Simulation summary

formula & symmetry & functional & result \\
\hline
HfTaSi & Ima2 & PET-MAD-S 1.6 (machine-learned potential) & conventional cell volume 205.3 Å³; number of atoms in the cell 12 \\
CsLuTe$_{2}$ & P6$_{3}$/mmc & HSE06 & volume of the conventional unit cell 307.3 Å³; number of formula units Z 2 \\